Calculated properties

Calculations on alpha-NbO2 (I41/a) with HSE06 hybrid DFT yield a Debye temperature of 602 K. Experimentally, it has a Debye temperature of 594.8 K (tetragonal, 296 K, from elastic constants, Hill average of measured single-crystal constants).